Simulation summary

[r²SCAN] Ge1 Ni3 Sc2 (space group R-3m, rhombohedral): worst-axis resistivity scaling figure of merit ρ_0 × λ = 16.3 ×10⁻¹⁶ Ω m²
[r²SCAN] Ba6RhAu2 (space group Pnnm): worst-axis resistivity scaling figure of merit ρ_0 × λ = 65.5 ×10⁻¹⁶ Ω m²
[r²SCAN] ScCoGa2 (space group Cmcm): worst-axis resistivity scaling figure of merit ρ_0 × λ = 12.6 ×10⁻¹⁶ Ω m²
[r²SCAN] Ir2 Mg5 (space group P63/mmc, hexagonal): worst-axis resistivity scaling figure of merit ρ_0 × λ = 32.7 ×10⁻¹⁶ Ω m²
[r²SCAN] SrPdGa2Ge (space group Cmcm): worst-axis resistivity scaling figure of merit ρ_0 × λ = 19.2 ×10⁻¹⁶ Ω m²
[r²SCAN] Al1 La1 Pt1 (space group Pnma, orthorhombic): worst-axis resistivity scaling figure of merit ρ_0 × λ = 41.4 ×10⁻¹⁶ Ω m²
[r²SCAN] Ga1 Ge1 Ni6 (space group P4/mmm, tetragonal): worst-axis resistivity scaling figure of merit ρ_0 × λ = 17.4 ×10⁻¹⁶ Ω m², spin polarization P of the electric current = 0.0 %
[r²SCAN] Au4 La5 Zn1 (space group P4/mmm, tetragonal): worst-axis resistivity scaling figure of merit ρ_0 × λ = 19.0 ×10⁻¹⁶ Ω m²
[r²SCAN] In4 Mg1 Sc3 (space group I4/mmm, tetragonal): worst-axis resistivity scaling figure of merit ρ_0 × λ = 22.8 ×10⁻¹⁶ Ω m², spin polarization P of the electric current = -17 %
[r²SCAN] Al1 Au4 Sr2 Zn3 (space group P-4m2, tetragonal): worst-axis resistivity scaling figure of merit ρ_0 × λ = 30.7 ×10⁻¹⁶ Ω m²
[r²SCAN] Ba2Sr3Al5Sn (space group P-6m2): worst-axis resistivity scaling figure of merit ρ_0 × λ = 42.3 ×10⁻¹⁶ Ω m²
[r²SCAN+rVV10] Ba3 Ir1 Pt1 (space group R-3m, rhombohedral): worst-axis resistivity scaling figure of merit ρ_0 × λ = 207 ×10⁻¹⁶ Ω m², spin polarization P of the electric current = -6 %